DFT results

[r2SCAN+rVV10] C2H8B2F6LiNO (space group Cmcm): hole mass (along a) = 2.9 m_e, hole mass (along c) = 4.1 m_e
[r2SCAN] AgAs2 (space group P21/c): hole mass (at 17° from the normal to the ab plane) = 0.25 m_e, hole mass (along b) = 0.45 m_e, hole mass (at 17° from a) = 1.4 m_e
[r2SCAN+U+rVV10] KCaMoCl6 (space group P-31c): hole mass (in the ab plane) = 7.4 m_e, hole mass (along c) = 4.0 m_e
[r2SCAN] PrScTeO6 (space group P-31c): hole mass (in the ab plane) = 3.1 m_e, hole mass (along c) = 3.8 m_e
[r2SCAN] MgGeWO6 (space group P-31c): hole mass (in the ab plane) = 5.9 m_e, hole mass (along c) = 1.4 m_e
[r2SCAN+U+rVV10] FeInO2Cl2 (space group Pmm2): hole mass (along a) = 1.9 m_e, hole mass (along b) = 6.3 m_e, hole mass (along c) = 9.0 m_e
[r2SCAN+rVV10] BaSrVS4 (space group P21/m): hole mass (along b) = 3.2 m_e, hole mass (along [10−1]) = 5.1 m_e, hole mass (at 15° from [101]) = 5.8 m_e
[r2SCAN] LiY2PtO6 (space group P21/c): hole mass (at 7° from a) = 3.9 m_e, hole mass (along b) = 4.3 m_e, hole mass (at 7° from the normal to the ab plane) = 5.4 m_e
[r2SCAN+rVV10] ordered Sr0.75Ca0.25Te (space group Cmmm): hole mass (along c) = 0.64 m_e, hole mass (along b) = 0.64 m_e, hole mass (along a) = 0.65 m_e
[r2SCAN] Pb2ZrTiO6 (space group P4mm): hole mass (in the ab plane) = 0.49 m_e, hole mass (along c) = 1.2 m_e
[r2SCAN+rVV10] Ba(OH)Br·4H2O (space group P-1): hole mass (at 6° from the normal to the ab plane) = 2.8 m_e, hole mass (at 7° from a) = 22 m_e
[r2SCAN+U] Li4NiTaO6 (space group C2): hole mass (along b) = 1.8 m_e, hole mass (at 18° from the normal to the ab plane) = 2.3 m_e, hole mass (at 18° from a) = 18 m_e